Crystal & Space group & Functional & Result \\
\hline
CuAg$_{3}$O$_{4}$ & Fmmm & r²SCAN & unit cell volume 434.6 Å³; number of formula units Z 4 \\
TiAgCuAl & F-43m & GGA-PBEsol & unit cell volume (16 atoms) 236.0 Å³ \\
YAg$_{2}$Al$_{3}$ & P6/mmm & GGA-PBEsol & cell volume 335.9 Å³; number of formula units Z 3 \\
A15 Mo3Ga & Pm-3n & SevenNet-l3i5 (machine-learned potential) & unit-cell volume (Z = 2) 123.3 Å³ \\
InGa$_{2}$Sb$_{3}$ & P3m1 & LDA & unit cell volume 178.7 Å³; number of formula units Z 1 \\
NiTiSnSe3 & P21/m & r²SCAN+rVV10 & cell volume (12 atoms) 250.6 Å³; volume per atom 20.88 Å³ \\
GaP & - & AM05 & volume of the unit cell (8 atoms) 163.8 Å³ \\
BaSrAlTaO$_{6}$ & F-43m & r²SCAN & unit-cell volume (Z = 4) 490.0 Å³; volume per atom 12.25 Å³ \\
CaHf8Zr12Nb6N27 & Fm-3m & r²SCAN & unit cell volume 2521 Å³; number of formula units Z 4 \\
BaTi2As2O & P4/mmm & r²SCAN & unit cell volume (6 atoms) 121.1 Å³; volume per atom 20.18 Å³ \\
Sc$_{3}$Hf$_{2}$ZrIr$_{6}$ & C2/m & HSE & unit-cell volume 408.0 Å³; number of formula units Z 2 \\
Fe$_{3}$Se$_{4}$ & Fd-3m & r²SCAN & volume of the conventional unit cell (56 atoms) 1132 Å³ \\
InBiFe2O6 & R3 & GGA-PBE & unit cell volume (hexagonal axes, Z = 3) 365.3 Å³ \\
Sr3GaP3 & Cmce & r²SCAN+rVV10 & volume of the unit cell 1481 Å³; number of formula units Z 8 \\
Ba$_{4}$AsS$_{3}$ & Pm-3m & PET-MAD-S 1.6 (machine-learned potential) & cell volume V 272.9 Å³; number of atoms in the cell 8 \\
Ti$_{2}$Be & I4/mcm & r²SCAN & conventional cell volume 168.4 Å³; number of atoms in the cell 12 \\